DFT results

[r2SCAN+rVV10] monoclinic ClOPa (#12): mean Bader charge (Pa) = 2.13 e, mean Bader charge (O) = -1.39 e, mean Bader charge (Cl) = -0.72 e
[r2SCAN+rVV10] monoclinic C13H9BF2N2O (#9): gap slope with pressure = -156 meV/GPa, calculated gap slope with log volume = 1.42 eV, calculated least direct gap slope with log volume = 1.42 eV, hydrostatic bulk modulus = 9.1 GPa
[r²SCAN] tetragonal F5K4Tl (#87): field gradient Vzz (K) = -0.45 ×10²¹ V/m², field gradient's asymmetry (K) = 0.14, quadrupole coupling size (K) = 0.661 MHz, highest NQR line (K) = 0.331 MHz, field gradient Vzz (Tl) = -3.51 ×10²¹ V/m², field gradient's asymmetry (Tl) = 0.00
[r²SCAN] Pb8Mg2Te5SSe4 (Amm2): mean electron effective mass = 0.36 electron masses